Calculated properties

Compound; Space group; Method; Result
Ga4ZnPd3Ba2; P-4m2, no. 115; r²SCAN; resistivity times mean free path along worst axis 34.0 ×10⁻¹⁶ Ω m²
Nb3B4; Immm, no. 71; r²SCAN; resistivity times mean free path along worst axis 13.0 ×10⁻¹⁶ Ω m²
Pd2TbGe2; I4/mmm, no. 139; r²SCAN; resistivity times mean free path along worst axis 15.3 ×10⁻¹⁶ Ω m²
Ag2RuV; P4/nmm, no. 129; r²SCAN; resistivity times mean free path along worst axis 23.5 ×10⁻¹⁶ Ω m²
La8Ge3Te4S; R-3m, no. 166; r2SCAN+rVV10; resistivity times mean free path along worst axis 36.1 ×10⁻¹⁶ Ω m²
CuPd3Hf8; P4/mmm, no. 123; r²SCAN; resistivity times mean free path along worst axis 34.1 ×10⁻¹⁶ Ω m²
IrLiB; Fddd, no. 70; r²SCAN; resistivity times mean free path along worst axis 76.5 ×10⁻¹⁶ Ω m²
ZrHfAs; P-62m, no. 189; r²SCAN; resistivity times mean free path along worst axis 42.6 ×10⁻¹⁶ Ω m²
In6Ag3Sr; P2_1/m, no. 11; r²SCAN; resistivity times mean free path along worst axis 30.9 ×10⁻¹⁶ Ω m²
CuRh2MgY4; P4/mmm, no. 123; r²SCAN; resistivity times mean free path along worst axis 13.9 ×10⁻¹⁶ Ω m²
Y7BCl12; R-3, no. 148; r2SCAN+rVV10; "resistivity times mean free path along worst axis 199 ×10⁻¹⁶ Ω m²; spin polarisation of current 16 %"
Nb4TiB6; Cmmm, no. 65; r²SCAN; resistivity times mean free path along worst axis 19.2 ×10⁻¹⁶ Ω m²
La2Pd4BiAs3; P-4m2; r²SCAN; resistivity times mean free path along worst axis 35.8 ×10⁻¹⁶ Ω m²
Y6SiP2S3; C2/m, no. 12; r²SCAN; resistivity times mean free path along worst axis 24.0 ×10⁻¹⁶ Ω m²
ordered V2In0.5Al0.5; P4/mmm, no. 123; r²SCAN; resistivity times mean free path along worst axis 117 ×10⁻¹⁶ Ω m²
Mo4Ti2Si5; Ibam, no. 72; r²SCAN; resistivity times mean free path along worst axis 40.7 ×10⁻¹⁶ Ω m²